Computed values

Within r2SCAN with HSE06 band edges, the V_N defect in K2Sn(NH2)6 (#148) (in equilibrium with the phases into which the crystal would decompose) (remark: further charges may be stable) is found to have a formation energy with Fermi level at valence band top (charge +1) of -1.33 eV and a formation energy with Fermi level at valence band top (charge -1) of 5.18 eV.

Cs2KCmF6 (#2) was studied in r2SCAN shifted to the HSE06 gap, where its onset of direct absorption at 1 per μm equals 7.65 eV, its computed onset above band gap equals 1.63 eV, its onset of direct absorption at 10 per μm equals 7.83 eV, its direct absorption at 589 nm equals 0.00 per μm and its efficiency of an ideal solar cell 0.5 μm thick by direct absorption equals 0.0 %.

W3PN2 (R32) was studied in PET-OMAD-S (machine-learned potential) (remark: doubtful: the cell and its end members may not have kept one structure), where its energy of mixing from WN and WP in the P-6m2 structure equals 230.9 meV/atom.

PbCePa2O8 (I-4m2) was studied in r²SCAN, where its energy above hull equals 23 meV/atom, its cohesive energy equals 6.92 eV/atom, its density equals 9.48 g/cm³ and its formation energy with spin-orbit coupling equals -3.380 eV/atom.